{"formula": "L12 Pd3Fe", "sg": "Pm-3m", "xc": "optB88-vdW", "volume of the unit cell [Å³]": 58.74, "number of formula units Z": 1}
{"formula": "ScPd3Au4", "sg": "Immm", "xc": "r2SCAN", "volume of the unit cell (16 atoms) [Å³]": 265.9}
{"formula": "Ti-Co-Ni-Pt compound Ti3Co6Ni2Pt", "sg": "No. 12", "xc": "MACE-MPA-0 (machine-learned potential)", "volume of the unit cell (Z = 2) [Å³]": 292.6, "volume per atom [Å³]": 12.19}
{"formula": "L12 ScAl3", "xc": "r2SCAN", "volume of the unit cell (4 atoms) [Å³]": 68.16, "volume per atom [Å³]": 17.04}
{"formula": "Al2NP", "sg": "R3m", "xc": "PBE", "volume of the unit cell (hexagonal axes, 12 atoms) [Å³]": 183.4}
{"formula": "honeycomb Na2IrO3", "xc": "rev-vdW-DF2", "volume of the unit cell (Z = 4) [Å³]": 273.8, "volume per atom [Å³]": 11.41}
{"formula": "fluorite-type AuIn2", "xc": "r2SCAN", "volume of the unit cell (12 atoms) [Å³]": 284.3, "volume per atom [Å³]": 23.69}
{"formula": "SnTe (tin telluride)", "sg": "No. 62", "xc": "PBEsol", "volume of the unit cell (Z = 4) [Å³]": 241.0}
{"formula": "α-AgGaO2", "sg": "R-3m", "xc": "r²SCAN+D3(BJ)", "volume of the unit cell (hexagonal axes, Z = 3) [Å³]": 142.0}
{"formula": "TiHfCN", "sg": "No. 12", "xc": "PBEsol", "volume of the unit cell (16 atoms) [Å³]": 171.8}
{"formula": "TiOHCl", "sg": "Pmm2", "xc": "MS2", "remark": "doubtful", "volume of the unit cell (Z = 1) [Å³]": 49.94}
{"formula": "CaCo3Ga2", "sg": "P6/mmm", "xc": "r2SCAN", "volume of the unit cell [Å³]": 90.84, "number of formula units Z": 1, "volume per atom [Å³]": 15.14}
{"formula": "NbPS", "sg": "No. 71", "xc": "r2SCAN", "volume of the unit cell [Å³]": 196.2, "number of formula units Z": 4, "volume per atom [Å³]": 16.35}
{"formula": "SrAlSiN3", "sg": "No. 4", "xc": "r2SCAN", "volume of the unit cell (Z = 2) [Å³]": 146.4}
{"formula": "Sr-Ca-Rh compound SrCa2Rh", "sg": "No. 62", "xc": "r2SCAN", "volume of the unit cell [Å³]": 505.1, "number of atoms in the cell": 16}
{"formula": "Hf3STe5", "sg": "No. 156", "xc": "r²SCAN+rVV10", "volume of the unit cell (9 atoms) [Å³]": 263.8}